First-principles data

Formula	Space group	Theory	Result
AgCrI4	No. 12	r2SCAN+U+rVV10	unit-cell volume 389.2 Å³; number of atoms in the cell 12
Cs3Sm7Te12	No. 31	HSEsol	cell volume V 1722 Å³; number of formula units Z 2
LiAlGe	No. 216	DFT (PBEsol)	volume of the unit cell 211.3 Å³; number of atoms in the cell 12
Cd3Cu2O5	Immm	SevenNet-l3i5 (machine-learned potential)	conventional cell volume (20 atoms) 244.6 Å³
MgZnSe2	P-4m2	DFT (LDA)	unit-cell volume 94.05 Å³; number of formula units Z 1
Te17Se12	No. 1	r2SCAN+rVV10	cell volume V (29 atoms) 1006 Å³
ScAl2GaN4	No. 166	DFT (LDA)	volume of the conventional unit cell (hexagonal axes) 218.6 Å³; number of atoms in the cell 24
Ba3(BO3)As	No. 194	DFT (PBE)	unit cell volume 374.4 Å³; number of formula units Z 2
La2NiZnS6	No. 148	PET-OMAD-S (machine-learned potential)	cell volume V (hexagonal axes) 574.0 Å³; number of atoms in the cell 30
Nb5MoRu2	No. 139	DFT (r2SCAN)	cell volume (Z = 2) 262.9 Å³; volume per atom 16.43 Å³
BaMgSe2	No. 63	DFT (r2SCAN)	unit-cell volume (16 atoms) 477.5 Å³; volume per atom 29.84 Å³
Ba2LaCu2TaO8	P4/mmm	MACE-MPA-0 (machine-learned potential)	unit cell volume (14 atoms) 197.5 Å³
V4AuSiC2	No. 187	HISS	volume of the unit cell 92.10 Å³; number of atoms in the cell 8
NbMoAs2	P3m1	PET-OMat-S (machine-learned potential)	unit cell volume (8 atoms) 136.3 Å³; volume per atom 17.04 Å³
YLu2F3Br6	C2/m	optPBE-vdW	volume of the unit cell (24 atoms) 690.3 Å³
CaSc4Pt5	No. 123	DFT (r2SCAN)	unit cell volume 184.0 Å³; number of atoms in the cell 10